Calculated properties

YRhPt2Ge2 [P-3m1] | DFT-r2SCAN | free-carrier plasma frequency: 5.23 eV | rms band velocity at the Fermi level: 6.73 ×10⁵ m/s | ρ0λ product: 13.2 ×10⁻¹⁶ Ω m² | minimum plasma energy ħω_p: 2.96 eV | Drude plasma energy (maximum over directions): 6.06 eV | ρ0λ along the best axis: 10.3 ×10⁻¹⁶ Ω m²
sulfur dioxide [Aea2, orthorhombic] | DFT-HSE06 | theoretical bandgap: 4.09 eV
Hf4Cd3MgN8 [C2, monoclinic] | DFT-PBEsol | theoretical lowest direct bandgap: 1.952 eV
Pb2MgWO6 [Fm-3m] | DFT-r2SCAN | K0: 147 GPa
AlGa3Zn [P-1, triclinic] | DFT-r2SCAN | K0: 65 GPa
Cu2Pt7Sr3 [R-3m, rhombohedral] | DFT-r2SCAN | first-neighbor distance r(Pt–Cu): 2.58 angstrom | shortest Pt–Pt distance: 2.73 angstrom | first-neighbor distance r(Sr–Cu): 3.16 angstrom | first-neighbor distance r(Sr–Pt): 3.17 angstrom
CdCaCsI5 [C2/c, monoclinic] | r2SCAN+rVV10 | theoretical direct gap Eg^dir: 3.25 eV | theoretical band gap in the presence of spin-orbit coupling: 2.98 eV
In9Rh4Mg11 [Cmmm, orthorhombic] | DFT-r2SCAN | ρλ along the worst axis: 25.1 ×10⁻¹⁶ Ω m²